DFT results

NiHf₂S₄ (space group Cm), holes by r2SCAN + SOC (remark: The undoped crystal's own electrons and holes change the coefficient by 10 μV/K or more up to 10¹⁸ per cm³ at 300 K, up to 10¹⁹ at 600 K and up to 10²⁰ at 900 K, and the second set's often at heavier doping and lower temperature too. Those values, of which some even have their sign reversed, hang on the gap, and on giving electrons and holes the same relaxation time. r2SCAN usually makes a gap too narrow. HSE06 gives these bands a gap of 0.88 eV) → Seebeck coefficient at 600 K (doping 1e+18 per cm³) -11 μV/K, Seebeck coefficient at 600 K (doping 1e+19 per cm³) 156 μV/K, Seebeck coefficient at 600 K (doping 1e+20 per cm³) 172 μV/K, Seebeck coefficient at 600 K (doping 1e+21 per cm³) 93 μV/K
SrAgInF₆ (space group P4₂nm) by r2SCAN meta-GGA → largest Pockels coefficient 0.41 pm/V, largest n3r 1.36 pm/V, largest n3r over the permittivity along the field 0.25 pm/V
C₁₂H₁₂Sb₂S₂ (space group P1̄), under an applied pressure of 3 GPa by HSE06+D3 → calculated smallest direct gap 2.108 eV
Cu₃NbTe₃Se (space group R3m), holes by r2SCAN + SOC (remark: The undoped crystal's own electrons and holes change the coefficient by 10 μV/K or more up to 10¹⁸ per cm³ at 900 K, and the second set's often at heavier doping and lower temperature too. Those values hang on the gap, and on giving electrons and holes the same relaxation time. r2SCAN usually makes a gap too narrow. HSE06 gives these bands a gap of 1.40 eV) → highest power factor over relaxation time (with a coefficient of at least 100 microvolt per K, 300 K) 2.5 ×10¹⁰ W/(m K² s), highest power factor over relaxation time (with a coefficient of at least 100 microvolt per K, 600 K) 19 ×10¹⁰ W/(m K² s)